HSE06 predicts that herzenbergite (SnS) (+1.5% (001) biaxial strain) has a longest distance from Sn to its first shell of neighbours of 2.664 Å and a strain normal to the (001) plane of -1.937 %.